{"formula": "TiCu4Sn", "sg": "F-43m", "xc": "DFT-r2SCAN", "density [g/cc]": 8.30}
{"formula": "BaMg2Cu", "sg": "Cmcm", "xc": "DFT-r2SCAN", "λ_dip (reflectance) [nm]": 690, "reflectivity at the dip [%]": 56}
{"formula": "KMg4P3", "sg": "R-3m", "xc": "PET-MAD-S 1.6 (machine-learned potential)", "single-crystal elastic constant C44 [GPa]": 26.98, "VRH Poisson's ratio": 0.208, "longitudinal wave speed cL in a polycrystal [km/s]": 6.085, "speed of sound (shear waves, polycrystal) [km/s]": 3.696, "θD from the mean sound velocity [K]": 426.1}
{"formula": "Mn3Ta2O8", "sg": "I41/a", "xc": "DFT-HSE06", "size of the largest magnetic moment inside any manganese atomic sphere [μB]": 4.31}
{"formula": "Ba4PBiSe", "sg": "I4mm", "xc": "DFT-HSE06", "atomic volume [Å³ per atom]": 44}
{"formula": "Zr5SiSb3", "sg": "P63/mcm", "xc": "DFT-r2SCAN", "resistivity at 300 K with current parallel to a [μΩ cm]": 73, "resistivity parallel to c at 300 K [μΩ cm]": 39}
{"formula": "SrO(100)/MgIn2S4(100) interface", "xc": "r2SCAN+rVV10 with HSE06 band edges", "valence band offset (film relative to the substrate) [eV]": -0.27, "conduction band offset (film relative to the substrate) [eV]": 1.78}
{"formula": "MnRu5Al6", "sg": "Cmmm", "xc": "DFT-r2SCAN", "N(EF) [per eV per atom]": 0.40}
{"formula": "Zr2CoP2", "sg": "P63/mmc", "xc": "DFT-r2SCAN", "Vzz(Zr) [×10²¹ V/m²]": -1.26, "(Vxx − Vyy)/Vzz at the Zr site": 0.03, "magnitude of the Zr quadrupole coupling constant [MHz]": 5.37, "maximum zirconium nuclear quadrupole resonance (NQR) frequency [MHz]": 1.61, "Vzz(Co) [×10²¹ V/m²]": 9.73, "(Vxx − Vyy)/Vzz at the Co site": 0.12}
{"formula": "AgMg(110) on RuB2(110) (ruthenium diboride structure)", "xc": "r2SCAN+rVV10", "work of separation [J/m^2]": 2.75, "interfacial work of adhesion (bounded above by 2γ of the metal) [J/m^2]": 2.18, "wetting angle [degrees]": 0, "interface distance d_int [angstrom]": 1.92}
{"formula": "NiSc2SnO6", "sg": "R3", "xc": "r2SCAN+U and HSE06", "elastic tensor component C11 [GPa]": 306, "elastic tensor component C12 [GPa]": 156, "elastic tensor component C13 [GPa]": 123, "elastic tensor component C33 [GPa]": 257, "elastic tensor component C44 [GPa]": 80.7, "elastic tensor component C14 [GPa]": 4.5}
{"formula": "Ba2MoN3", "sg": "P-1", "xc": "r2SCAN shifted to the HSE06 gap", "calculated absorption edge offset above Eg [eV]": 0.12, "direct-transition absorption onset at α = 10 × 10⁴ cm⁻¹ [eV]": 2.31, "α_dir(589 nm) [per μm]": 8.0, "photovoltaic efficiency limit of a 0.5 μm film from direct optical transitions [%]": 29.1}
{"formula": "LiLa3HfTiO9", "sg": "Pc", "xc": "DFT-r2SCAN", "density [g/cc]": 6.80, "energy above the convex hull of competing phases [meV atom⁻¹]": 20, "cohesive energy [eV per atom]": 6.89}
{"formula": "Ti6Ge", "sg": "P31m", "xc": "DFT-r2SCAN", "atomic volume [Å³ per atom]": 17}
{"formula": "Ba2Mg(BO3)2", "sg": "R-3m", "case": "at 300 K", "xc": "DFT-r2SCAN", "phonon thermal conductivity (κph) [W/mK]": 3.2, "isotopically pure lattice thermal conductivity [W/mK]": 3.3, "phonon thermal conductivity κph in grains of size 100 nm [W/mK]": 2.8, "lattice heat diffusivity [mm²/s]": 1.4, "CV per unit volume [MJ/(m³ K)]": 2.29, "mode-heat-capacity-weighted average anharmonic linewidth as a percentage of frequency": 2.8}
{"formula": "PtSn(10-10)/CaZrO3(010) interface, fit 2", "xc": "r2SCAN+rVV10 with HSE06 band edges", "remark": "this method failed a lab check: a barrier's change between two metals on one substrate", "barrier height ΦBn [eV]": 1.82, "barrier height ΦBp [eV]": 3.81}
{"formula": "Ca3Sn2N2", "sg": "P21/m", "xc": "DFT-r2SCAN", "interband ε2 at 3 eV": 7.4, "interband ε2 at 5 eV": 5.9}
{"formula": "K2PdP2", "sg": "Cmcm", "xc": "r2SCAN+rVV10", "compression modulus [GPa]": 28}
{"formula": "Ca3YPt4", "sg": "I4/mmm", "case": "+1.5% uniaxial strain along [001], other dimensions held", "xc": "DFT-r2SCAN", "calculated Eg [eV]": 0.0}
{"formula": "Y2ZrP3", "sg": "I4/mmm", "xc": "DFT-r2SCAN", "Y 4d projected DOS at the Fermi level (states/eV per Y atom)": 0.26, "Zr 4d projected DOS at the Fermi level (states/eV per Zr atom)": 0.63, "P 3p projected DOS at the Fermi level (states/eV per P atom)": 0.097}
{"formula": "C7H9AgF4O4S2", "sg": "P-1", "xc": "r2SCAN+rVV10", "oxygen 2p occupation number per atom": 4.6, "occupied O 2p band center relative to the valence band maximum [eV]": -4.64, "sulfur 3p occupation number per atom": 3.9, "occupied S 3p band center relative to the valence band maximum [eV]": -3.73, "fluorine 2p occupation number per atom": 5.2, "occupied F 2p band center relative to the valence band maximum [eV]": -6.98}
{"formula": "TaB(010)/HgCdTe2(001) [zincblende (100)] interface", "xc": "r2SCAN+rVV10 with HSE06 band edges", "remark": "this method failed a lab check: a barrier's change between two metals on one substrate", "barrier height ΦBn [eV]": -0.44, "barrier height ΦBp [eV]": 0.87}
{"formula": "Sc7Pd2Te2", "sg": "Imm2", "xc": "revTPSS", "ΔEf [eV per atom]": -0.8}
{"formula": "AuAsO4", "sg": "C2/c", "case": "Cl_O defect, 8f lattice site located at 0.02, 0.23, 0.07", "xc": "r2SCAN with HSE06 band edges", "remark": "further charges may be stable", "unpaired-electron count n_unp at a net charge of +1": 0.00, "unpaired-electron count n_unp at a net charge of 0": 1, "unpaired-electron count n_unp at a net charge of -1": 0.00}